{"compound": "(001) SrAu3Ga4 surface", "space_group": "P4/mmm", "system": "outermost layer half a layer of Sr, subsurface Au", "method": "r2SCAN", "average surface stress (f_xx + f_yy)/2 (positive in tension) [N/m]": -1.2}
{"compound": "Mo3Se4", "space_group": "R-3", "system": "(01-12) surface, ending in Se over Se and Mo", "method": "r2SCAN", "average surface stress (f_xx + f_yy)/2 (positive in tension) [N/m]": 0.1}